Simulation summary

Formula; Symmetry; Case; Theory; Remark; Result; measured
CaCoTeO6; C2; -; r²SCAN+U; -; "distance to the convex hull 7 meV per atom; D_calc 4.87 g cm⁻³; formation energy with SOC -1.699 eV/atom"; -
tetragonal Pt2Ni9Fe; P4/mmm; -; r²SCAN; -; "Js 0.90 T; DOS spin polarization at EF -68 %"; -
tetragonal In2La2Ca; P4/mbm; -; r²SCAN; -; "avg. Bader charge (Ca) 1.16 e; avg. Bader charge (La) 1.20 e; avg. Bader charge (In) -1.74 e"; -
trigonal PaFr2F6; P-3m1; -; r²SCAN; -; "energy separation between the spin-up and spin-down valence band maxima 5.41 eV; energy of the other spin channel's band edge above the conduction band minimum 0.06 eV"; -
BaPt4B; Pnma; -; r²SCAN; -; "partial DOS of Ba 5d states at EF per eV and Ba atom 0.12; partial DOS of Pt 5d states at EF per eV and Pt atom 0.21; partial DOS of B 2p states at EF per eV and B atom 0.18"; -
rhombohedral In2CeTlI6; R3; -; HSE06; -; size of the largest magnetic moment inside any cerium atomic sphere 1.01 μ_B; -
monoclinic Al2Sr3As4; C2/c; -; r²SCAN+rVV10; -; B0 51 GPa; -
orthorhombic WSr3N4; Pmn21; C atom occupying a N lattice site (C_N), 4b position, fractional coordinates 0.2, 0.69, 0.55, optimal growth conditions for forming the defect; r²SCAN with HSE06 band edges; further charges may be stable; E_form (EF at midgap) 2.10 eV; -
triclinic barium hexatitanate; P-1; -; HSE06; -; net magnetic moment μ 0.00 μB per atom; -
orthorhombic Zn4Cu2La2SiGe; Pmm2; 1:1 superlattice; PET-OMat-S (machine-learned potential); -; E_form -0.44 eV/atom; -
BaIrGa3; Pm-3m; -; r²SCAN; -; "distance between the nearest iridium and gallium atoms 2.42 angstrom; distance between the nearest barium and gallium atoms 3.43 angstrom"; -
orthorhombic Ge3SiO8; Cmmm; -; G₀W₀@r²SCAN, with spin-orbit coupling where it matters, at 300 K; -; G0W0 hole density-of-states effective mass 1.35 m0; -
orthorhombic Al2ZnPt2RhZr3; Amm2; -; r²SCAN; -; "EFG Vzz (Rh) 6.63 ×10²¹ V/m²; asymmetry parameter η of the Rh EFG tensor 0.42; EFG Vzz (Zn) 1.58 ×10²¹ V/m²; asymmetry parameter η of the Zn EFG tensor 0.02; magnitude of the Zn quadrupole coupling constant 4.67 MHz; highest NQR transition frequency for Zn 1.40 MHz"; -
perovskite lanthanum rhodate; -; -; HSE06; -; calculated Eg (direct) 2.15 eV; band gap 1.35 eV
trigonal AlBe2O2N; P3m1; -; HSE06; -; calculated Eg (direct) 6.79 eV; -
cubic AlAuAgMn; F-43m; -; r²SCAN; -; "number of electrons in occupied 3d states per Mn atom 5.5; manganese 3d band centre (filled states only, Fermi level at zero) -3.40 eV; number of electrons in occupied 4d states per Ag atom 9.8; silver 4d band centre (filled states only, Fermi level at zero) -5.74 eV; number of electrons in occupied 5d states per Au atom 9.6; gold 5d band centre (filled states only, Fermi level at zero) -5.59 eV"; -